Calculated properties

CaFe3KNa3O16P4 (No. 6)
functional: a learned potential, harmonic, on a structure that the potential relaxed and DFT didn't
wavenumber of the lowest-lying q = 0 optical phonon computed with an ML potential (negative for an unstable mode): 62 cm-1
ML-potential frequency of the top Gamma-point phonon excluding the LO shift: 1193 cm-1
lowest vibrational wavenumber among modes that double the unit cell (machine-learned force field, negative when imaginary): 39 cm-1
MLIP minimum phonon frequency ω_min (negative if imaginary, otherwise 0): 0 cm-1
highest phonon frequency from a machine-learned interatomic potential: 1209 cm-1
average vibrational frequency calculated with a machine-learned force field: 436 cm-1

AuOSc (No. 129)
functional: PET-MAD, harmonic, on a structure that the potential relaxed and DFT didn't
wavenumber of the lowest-lying q = 0 optical phonon computed with an ML potential (negative for an unstable mode): 81 cm-1
ML-potential frequency of the top Gamma-point phonon excluding the LO shift: 521 cm-1
lowest vibrational wavenumber among modes that double the unit cell (machine-learned force field, negative when imaginary): 38 cm-1
MLIP minimum phonon frequency ω_min (negative if imaginary, otherwise 0): 0 cm-1
highest phonon frequency from a machine-learned interatomic potential: 587 cm-1
average vibrational frequency calculated with a machine-learned force field: 253 cm-1

C2GaV3 (No. 194)
functional: a learned potential, harmonic, on a structure that the potential relaxed and DFT didn't
wavenumber of the lowest-lying q = 0 optical phonon computed with an ML potential (negative for an unstable mode): 84 cm-1
ML-potential frequency of the top Gamma-point phonon excluding the LO shift: 689 cm-1
lowest vibrational wavenumber among modes that double the unit cell (machine-learned force field, negative when imaginary): 48 cm-1
MLIP minimum phonon frequency ω_min (negative if imaginary, otherwise 0): 0 cm-1
highest phonon frequency from a machine-learned interatomic potential: 715 cm-1
average vibrational frequency calculated with a machine-learned force field: 381 cm-1

CuGdLaO6Ti (No. 4)
functional: a learned potential, harmonic, on a structure that the potential relaxed and DFT didn't
wavenumber of the lowest-lying q = 0 optical phonon computed with an ML potential (negative for an unstable mode): 76 cm-1
ML-potential frequency of the top Gamma-point phonon excluding the LO shift: 761 cm-1
lowest vibrational wavenumber among modes that double the unit cell (machine-learned force field, negative when imaginary): 58 cm-1
MLIP minimum phonon frequency ω_min (negative if imaginary, otherwise 0): 0 cm-1
highest phonon frequency from a machine-learned interatomic potential: 763 cm-1
average vibrational frequency calculated with a machine-learned force field: 323 cm-1